According to r2SCAN+U, BaMnF₄ (barium manganese fluoride) (I4₁/amd) has an average Bader charge of Ba of 1.75 e, an average Bader charge of Mn of 1.59 e and an average Bader charge of F of -0.83 e.

At the r²SCAN level, tungsten ruthenium boride (WRuB) (Pnma) shows an average Bader charge of W of 0.84 e, an average Bader charge of Ru of -0.29 e and an average Bader charge of B of -0.55 e.

According to r2SCAN+rVV10, SnBiSb2 (R-3m) has an average Bader charge of Sn of 0.35 e, an average Bader charge of Bi of 0.28 e and an average Bader charge of Sb of -0.31 e.

According to r²SCAN, the La-Pt-Ga compound LaPt₃Ga₂ (P6/mmm) has an average Bader charge of La of 1.70 e, an average Bader charge of Pt of -0.95 e and an average Bader charge of Ga of 0.57 e.

At the r²SCAN level, CaBiVO5 (P-1) shows an average Bader charge of Ca of 1.65 e, an average Bader charge of Bi of 1.96 e, an average Bader charge of V of 2.25 e and an average Bader charge of O of -1.17 e.

According to r2SCAN+rVV10, MoW₂Te₄Se₂ (P3m1) has an average Bader charge of W of 0.96 e, an average Bader charge of Mo of 0.65 e, an average Bader charge of Te of -0.33 e and an average Bader charge of Se of -0.62 e.

According to r2SCAN+rVV10, CsK3I4 (P2/c) has an average Bader charge of Cs of 0.80 e, an average Bader charge of K of 0.83 e and an average Bader charge of I of -0.83 e.

According to r²SCAN, the Pd-Pt-Zn compound Pd₅PtZn₆ (Immm) has an average Bader charge of Pd of -0.45 e, an average Bader charge of Pt of -0.85 e and an average Bader charge of Zn of 0.51 e.